Simulation summary

With r2SCAN+rVV10, we obtain for ScPt₅P (P4/mmm) a volume of the unit cell of 108.3 Å³ and a number of atoms in the cell of 7.
Calculations on CrAu₄ (I4/m) with CHGNet 0.3.0 (machine-learned potential) yield a volume of the unit cell of 174.7 Å³ and a number of formula units Z of 2.
With DFT (r2SCAN), we obtain for RaSO4 (Pnma) a volume of the unit cell (24 atoms) of 372.7 Å³.
Calculations on WAsO₅ (Pnma) with SevenNet-l3i5 (machine-learned potential) yield a volume of the unit cell (Z = 4) of 449.3 Å³.
With DFT (r2SCAN), we obtain for BaRuCuGe₂ (I4̄m2) a volume of the unit cell of 213.9 Å³ and a number of atoms in the cell of 10.
With r2SCAN+rVV10, we obtain for Cu₂HfBr₆ (R3̄) a volume of the unit cell (hexagonal axes) of 714.7 Å³ and a number of atoms in the cell of 27.
With MACE-MPA-0 (machine-learned potential), we obtain for FeCoNi₂B₄ (Cm) a volume of the unit cell of 252.2 Å³ and a number of atoms in the cell of 32.
Calculations on CaRh3GaSn (P-6m2) with DFT (r2SCAN) yield a volume of the unit cell (6 atoms) of 111.0 Å³.